1. VSI [P21/m]: r2SCAN+rVV10 unit cell volume (6 atoms) 153.6 Å³, volume per atom 25.60 Å³
2. MoTiZr2Se8 [C2/m]: rVV10 unit cell volume (Z = 2) 567.6 Å³
3. CaYZn4 [Imm2]: DFT (r2SCAN) unit cell volume (Z = 2) 241.7 Å³
4. PtBr4 [P2/c]: r2SCAN+rVV10 unit cell volume (10 atoms) 274.9 Å³
5. Ni2V2Nb2C [I-4m2]: DFT-PBE unit cell volume 728.6 Å³, number of formula units Z 8
6. Pt3TiHf4 [Cmmm]: DFT (r2SCAN) unit cell volume (16 atoms) 294.0 Å³, volume per atom 18.38 Å³
7. jeppeite (K2Ti6O13) [C2/m]: DFT (r2SCAN) unit cell volume (42 atoms) 533.0 Å³, volume per atom 12.69 Å³
8. BiLa7P3S3 [R3]: DFT (r2SCAN) unit cell volume (hexagonal axes, Z = 3) 1180 Å³, volume per atom 28.10 Å³